We ran r²SCAN on La3SiBi2 [C2/m] (species: Si) and found that its energy given off on taking up solid Si is 0.63 eV per Si atom and its mass that the first step takes up as Si is 1.1 %.